{"compound": "LuAl3Te6", "space_group": "P-31c, No. 163", "method": "r2SCAN+rVV10", "unit-cell volume [Å³]": 805.8, "number of formula units Z": 2, "volume per atom [Å³]": 40.29}
{"compound": "ThAlSi", "space_group": "P-6m2", "method": "DFT-PBEsol", "unit cell volume (3 atoms) [Å³]": 63.60}
{"compound": "VMo3Te4S4", "space_group": "Pm, No. 6", "method": "rVV10", "unit cell volume (Z = 1) [Å³]": 266.6}
{"compound": "SrCo2Al9", "space_group": "P6/mmm, No. 191", "method": "DFT (r2SCAN)", "conventional cell volume [Å³]": 208.1, "number of formula units Z": 1}
{"compound": "Rb2HgTe", "space_group": "Fm-3m, No. 225", "method": "DFT-PBEsol", "cell volume V [Å³]": 609.4, "number of atoms in the cell": 16, "volume per atom [Å³]": 38.09}
{"compound": "FrLiZnSe2", "space_group": "I-4m2, No. 119", "method": "PET-MAD-S 1.6 (machine-learned potential)", "unit cell volume [Å³]": 274.1, "number of atoms in the cell": 10}
{"compound": "ZrSi7", "space_group": "Fm-3m, No. 225", "method": "DFT-PBEsol", "unit-cell volume [Å³]": 476.5, "number of atoms in the cell": 32}
{"compound": "MgIn14Bi", "space_group": "Amm2, No. 38", "method": "DFT (r2SCAN)", "cell volume (Z = 2) [Å³]": 847.4}
{"compound": "SrAgVTe3", "space_group": "P21/m", "method": "DFT-PBEsol", "unit cell volume (Z = 2) [Å³]": 312.5}
{"compound": "Sc2IrAu", "space_group": "P4/mmm, No. 123", "method": "DFT (r2SCAN)", "unit cell volume [Å³]": 71.80, "number of formula units Z": 1, "volume per atom [Å³]": 17.95}
{"compound": "Cs2AgNbTe4", "space_group": "C2, No. 5", "method": "r2SCAN+rVV10", "conventional cell volume [Å³]": 625.6, "number of formula units Z": 2, "volume per atom [Å³]": 39.10}
{"compound": "SrNi3Ga2", "space_group": "P6/mmm, No. 191", "method": "DFT (r2SCAN)", "volume of the unit cell [Å³]": 93.72, "number of formula units Z": 1}